Simulation summary

When AlRu5 (P-6m2) is calculated with MACE-MPA-0 (machine-learned potential), the unit-cell volume is 83.66 Å³ and the number of formula units Z is 1.